First-principles data

r2SCAN gives Sn$_2$Cu$_2$La (space group #129) a ⟨V$_{Bader}$⟩(La) of 23.5 Å³, a ⟨V$_{Bader}$⟩(Cu) of 16.9 Å³ and a ⟨V$_{Bader}$⟩(Sn) of 25.0 Å³.
r2SCAN gives HoRe2 (space group P63/mmc) a ⟨V$_{Bader}$⟩(Ho) of 14.7 Å³ and a ⟨V$_{Bader}$⟩(Re) of 20.2 Å³.
r2SCAN gives Ca6In5Ge (space group Cmmm) a ⟨V$_{Bader}$⟩(Ca) of 15.3 Å³, a ⟨V$_{Bader}$⟩(In) of 39.4 Å³ and a ⟨V$_{Bader}$⟩(Ge) of 39.5 Å³.
r2SCAN gives AcK$_2$IO$_6$ (space group #225) a ⟨V$_{Bader}$⟩(K) of 19.0 Å³, a ⟨V$_{Bader}$⟩(Ac) of 21.2 Å³, a ⟨V$_{Bader}$⟩(I) of 8.3 Å³ and a ⟨V$_{Bader}$⟩(O) of 15.6 Å³.
r2SCAN predicts that GaSc$_4$C$_2$As (space group #187) has a ⟨V$_{Bader}$⟩(Sc) of 10.5 Å³, a ⟨V$_{Bader}$⟩(Ga) of 30.2 Å³, a ⟨V$_{Bader}$⟩(C) of 17.6 Å³ and a ⟨V$_{Bader}$⟩(As) of 26.6 Å³.
r2SCAN predicts that Tc$_2$BaF$_{11}$ (space group #140) has a ⟨V$_{Bader}$⟩(Ba) of 25.0 Å³, a ⟨V$_{Bader}$⟩(Tc) of 9.9 Å³ and a ⟨V$_{Bader}$⟩(F) of 15.3 Å³.
r²SCAN+U gives GaCrF5 (space group C2/c) a ⟨V$_{Bader}$⟩(Ga) of 6.3 Å³, a ⟨V$_{Bader}$⟩(Cr) of 10.9 Å³ and a ⟨V$_{Bader}$⟩(F) of 14.5 Å³.
r2SCAN gives Zn$_3$Ir$_2$Sr$_2$ (space group #12) a ⟨V$_{Bader}$⟩(Sr) of 20.0 Å³, a ⟨V$_{Bader}$⟩(Ir) of 27.3 Å³ and a ⟨V$_{Bader}$⟩(Zn) of 17.9 Å³.
r2SCAN predicts that Ga$_3$Rh$_2$La (space group #63) has a ⟨V$_{Bader}$⟩(La) of 22.6 Å³, a ⟨V$_{Bader}$⟩(Rh) of 19.6 Å³ and a ⟨V$_{Bader}$⟩(Ga) of 15.8 Å³.
r²SCAN+rVV10 predicts that sodium tricyanomelaminate trihydrate (C$_6$H$_6$N$_9$Na$_3$O$_3$) (space group #190) has a ⟨V$_{Bader}$⟩(Na) of 8.5 Å³, a ⟨V$_{Bader}$⟩(C) of 5.8 Å³, a ⟨V$_{Bader}$⟩(O) of 19.2 Å³, a ⟨V$_{Bader}$⟩(N) of 16.9 Å³ and a ⟨V$_{Bader}$⟩(H) of 2.1 Å³.
r²SCAN+rVV10 predicts that Tl$_3$K$_2$RbI$_6$ (space group #12) has a ⟨V$_{Bader}$⟩(Rb) of 29.6 Å³, a ⟨V$_{Bader}$⟩(K) of 23.1 Å³, a ⟨V$_{Bader}$⟩(Tl) of 34.4 Å³ and a ⟨V$_{Bader}$⟩(I) of 57.2 Å³.
r²SCAN+rVV10 predicts that C$_6$H$_{14}$ClNO$_3$Zn (space group #2) has a ⟨V$_{Bader}$⟩(N) of 8.5 Å³, a ⟨V$_{Bader}$⟩(H) of 5.4 Å³, a ⟨V$_{Bader}$⟩(Zn) of 10.7 Å³, a ⟨V$_{Bader}$⟩(C) of 7.5 Å³, a ⟨V$_{Bader}$⟩(O) of 13.7 Å³ and a ⟨V$_{Bader}$⟩(Cl) of 32.2 Å³.
r2SCAN predicts that K2VO2F3 (space group Pnma) has a ⟨V$_{Bader}$⟩(K) of 18.3 Å³, a ⟨V$_{Bader}$⟩(V) of 6.5 Å³, a ⟨V$_{Bader}$⟩(O) of 16.1 Å³ and a ⟨V$_{Bader}$⟩(F) of 13.8 Å³.
r²SCAN+rVV10 gives C$_{16}$H$_{12}$N$_2$O$_4$PbS (space group #2) a ⟨V$_{Bader}$⟩(N) of 13.7 Å³, a ⟨V$_{Bader}$⟩(H) of 6.0 Å³, a ⟨V$_{Bader}$⟩(Pb) of 22.5 Å³, a ⟨V$_{Bader}$⟩(C) of 9.1 Å³, a ⟨V$_{Bader}$⟩(O) of 16.3 Å³ and a ⟨V$_{Bader}$⟩(S) of 24.6 Å³.
r2SCAN predicts that cobalt monophosphide (CoP) (space group #62) has a ⟨V$_{Bader}$⟩(Co) of 9.4 Å³ and a ⟨V$_{Bader}$⟩(P) of 13.2 Å³.
r²SCAN+U gives TiIn$_2$FeO$_6$ (space group #1) a ⟨V$_{Bader}$⟩(Fe) of 9.8 Å³, a ⟨V$_{Bader}$⟩(In) of 11.9 Å³, a ⟨V$_{Bader}$⟩(Ti) of 7.0 Å³ and a ⟨V$_{Bader}$⟩(O) of 12.7 Å³.
r2SCAN predicts that Ga$_2$Cu$_3$Ca (space group #63) has a ⟨V$_{Bader}$⟩(Ca) of 14.7 Å³, a ⟨V$_{Bader}$⟩(Cu) of 17.1 Å³ and a ⟨V$_{Bader}$⟩(Ga) of 17.0 Å³.
r2SCAN gives AlMn$_5$Zr (space group #62) a ⟨V$_{Bader}$⟩(Zr) of 15.6 Å³, a ⟨V$_{Bader}$⟩(Mn) of 15.3 Å³ and a ⟨V$_{Bader}$⟩(Al) of 12.9 Å³.
r²SCAN+rVV10 predicts that Rb2GeOSeS (space group C2/m) has a ⟨V$_{Bader}$⟩(Rb) of 29.6 Å³, a ⟨V$_{Bader}$⟩(Ge) of 12.2 Å³, a ⟨V$_{Bader}$⟩(O) of 19.9 Å³, a ⟨V$_{Bader}$⟩(Se) of 43.9 Å³ and a ⟨V$_{Bader}$⟩(S) of 37.0 Å³.
r²SCAN+rVV10 gives Bi$_4$Au$_3$La$_3$ (space group #220) a ⟨V$_{Bader}$⟩(La) of 22.9 Å³, a ⟨V$_{Bader}$⟩(Au) of 26.0 Å³ and a ⟨V$_{Bader}$⟩(Bi) of 32.3 Å³.
r²SCAN+U predicts that IrFe$_2$O$_6$ (space group #58) has a ⟨V$_{Bader}$⟩(Fe) of 7.7 Å³, a ⟨V$_{Bader}$⟩(Ir) of 10.6 Å³ and a ⟨V$_{Bader}$⟩(O) of 12.4 Å³.
r2SCAN predicts that PdIrRhNi (space group #99) has a ⟨V$_{Bader}$⟩(Ni) of 10.1 Å³, a ⟨V$_{Bader}$⟩(Rh) of 13.6 Å³, a ⟨V$_{Bader}$⟩(Ir) of 15.0 Å³ and a ⟨V$_{Bader}$⟩(Pd) of 14.8 Å³.
r2SCAN gives AgLa$_2$C (space group #63) a ⟨V$_{Bader}$⟩(La) of 23.8 Å³, a ⟨V$_{Bader}$⟩(Ag) of 30.2 Å³ and a ⟨V$_{Bader}$⟩(C) of 18.6 Å³.
r²SCAN+rVV10 gives AgAcCaTe$_3$ (space group #11) a ⟨V$_{Bader}$⟩(Ag) of 21.3 Å³, a ⟨V$_{Bader}$⟩(Ca) of 14.5 Å³, a ⟨V$_{Bader}$⟩(Ac) of 27.1 Å³ and a ⟨V$_{Bader}$⟩(Te) of 44.1 Å³.